DFT results

## tetragonal NaCd$_{2}$InSe$_{4}$ [I$\bar{4}$2m]
r2SCAN+D4 results
electron band mass: 0.15 m0

## rhombohedral Gd$_{2}$(CN$_{2}$)$_{3}$ [R$\bar{3}$c]
r²SCAN results
average Gd Bader charge: 2.18 e
average C Bader charge: 1.81 e
average N Bader charge: -1.63 e

## monoclinic Ni$_{2}$TeSe [Cm]
r²SCAN results
Fermi-level DOS including spin-orbit effects: 0.62 per eV per atom

## tetragonal Ca$_{2}$IrN$_{2}$ [I4/mmm]
r2SCAN+DMFT at 600 K results
relative DMFT spectral weight of the magnetic ions at the poorer gap edge (taken as 0 for no gap or a gap set by a wide band): 0.00 %